triclinic C₁₂H₂₄N₆O₆S₄ [P-1] | r2SCAN+rVV10 | per-atom electron population of the occupied N(2p) states: 4.2 | mean energy of the filled nitrogen 2p states measured from the valence band edge: -5.68 eV | per-atom electron population of the occupied S(3p) states: 2.6 | mean energy of the filled sulfur 3p states measured from the valence band edge: -4.44 eV
tetragonal RbAuO(110) slab [I4/mmm], top layer Rb₂AuO₂, then 2 Au, from the bulk band edges | HSE06 | surface electron affinity χ: 1.36 eV
G-type Ce₂Si₂O₇ | HSE06 | calculated minimum direct band gap: 4.36 eV
rhombohedral LaAuZn₂ [R3m] | r²SCAN | electrical resistivity at 300 K: 87.3 uOhm cm
orthorhombic LiMn₄O₈ [P2₁2₁2₁], at 600 K | r2SCAN+U | size of cubic forces relative to harmonic forces in per cent for classical thermal motion: 20 | four-phonon share of heat-carrying phonon scattering in per cent: 4 | percentage of κ_lat carried by phonon coherences: 12
monoclinic B₄C [Cm], substitutional N on the C site (NC), site 2a at 0.57 0 0.92, in the growth that favours it most | r2SCAN with HSE06 band edges | E_f(q = +1, EF = E_VBM): -0.24 eV | E_f(q = 0, EF = E_VBM): 2.85 eV | E_f(q = -1, EF = E_VBM): 5.19 eV
trigonal CdHg₂S₃ [P3m1] | r²SCAN | wavenumber of the lowest-lying optical phonon at the Brillouin zone centre (negative if imaginary): 20.98 1/cm
R-3 SbI₃(0001) grown on Fd-3m C(111) | r2SCAN+rVV10 with HSE06 band edges | valence band offset ΔEv (positive if lower in C): 0.60 eV | conduction band offset ΔEc (positive if lower in C): -2.52 eV
orthorhombic ScRu₅Ga₆ [Immm], 99Ru Mössbauer spectrum | r²SCAN | average isomer shift relative to Ru metal: -0.61 mm/s
Co3Rh [Pm-3m] | r²SCAN | 450 nm reflectance: 63 % | 550 nm reflectance: 67 % | 633 nm reflectance: 64 % | 650 nm reflectance: 64 %
NH4VP2O7 [P21/c] | r2SCAN+U | compression modulus: 58 GPa
monoclinic La₅O₂NS₄ [C2/m], N-site vacancy (VN) | DD-RSH-CAM (remark: further charges may be stable) | trap level Et − Ev (3+/2+): 1.35 eV | trap depth Ec − Et (3+/2+): 1.31 eV | trap level Et − Ev (2+/+): 2.19 eV | trap depth Ec − Et (2+/+): 0.47 eV
tetragonal Cu₂HgO₄ [I4₁/a], native Cu interstitial (Cuᵢ), in equilibrium with the phases into which the crystal would decompose | r2SCAN with HSE06 band edges (remark: further charges may be stable) | ΔHf (EF = E_VBM + Eg/2): 1.57 eV
cubic Tl₃InF₆ [Fm-3m] | r2SCAN shifted to the HSE06 gap | photon energy at which the direct absorption coefficient reaches 10 μm⁻¹: 3.85 eV | α at 589 nm (direct transitions only): 0.00 per μm | ideal PCE at 0.5 μm absorber thickness (direct transitions only): 0.6 %
YMg4Zr4 [I4/mmm], spin-orbit: if heavy | r²SCAN | logarithmic average phonon frequency ω_log in r2SCAN, including any spin-orbit correction: 11.2 meV | London magnetic penetration depth of the defect-free crystal (r2SCAN plus any SOC correction): 73 nm | r2SCAN superconducting coherence length in the clean limit, including any spin-orbit correction: 91 nm | superconducting gap variation across the Fermi surface (r2SCAN, SOC-corrected where applicable): 87 % | λ⟨ω²⟩ (r2SCAN, with any SOC correction): 164 meV²
Ca3Al2N4 [C2/c], Mn on Al's site | r2SCAN with HSE06 band edges | trap level Et − Ev (3+/2+): 0.08 eV | trap depth Ec − Et (3+/2+): 3.67 eV | trap level Et − Ev (2+/+): 1.25 eV | trap depth Ec − Et (2+/+): 2.50 eV | trap level Et − Ev (+/0): 1.68 eV | trap depth Ec − Et (+/0): 2.06 eV
triclinic NaCuZr₂F₁₁ [P-1] | r2SCAN+U | enthalpy of formation: -3.50 eV per atom
B1 CdSe, +1.5% uniaxial strain along [001], other dimensions held | WC | density of states within about 0.2 eV of the Fermi energy: 0.331 states/eV per atom | Fermi velocity averaged over the Fermi surface: 4.019 10⁵ m/s
cubic Fe₃Si(211) slab [Pm-3m] | r²SCAN | surface energy: 2.27 J/m2
CuAgIrBr6 [R3], +2.4% biaxial strain in the (0001) plane | rVV10 (remark: doubtful: the smearing may have much effect on the result) | spin polarization near EF: -36.61 % | largest local magnetic moment (spin contribution): 0.281 Bohr magnetons
rhombohedral AuCuBr₆ [R-3], -3% biaxial strain in the (0001) plane | GAM | E_strain: 2.948 meV/atom | average in-plane stress (tensile positive): -0.419 GPa
AlAs, Te–Te complex (TeAs–TeAs) | HSE06 (remark: the host may rearrange around Te_As–Te_As(0)) | E_bind (positive = bound) for Fermi level at the conduction band minimum: -0.01 eV | E_bind (positive = bound) for neutral pair from neutral constituents: -0.01 eV
rhombohedral GeAs₂Se₄(0001) slab [R-3m], top layer Se, then As | r2SCAN+rVV10 | work of cleavage: 21.0 meV/Å² | isotropic part of the surface stress tensor (positive for tension): 0.1 N/m
monoclinic Sr₂YTcO₆ [P2₁/c] | HSE06 | calculated band gap: 1.44 eV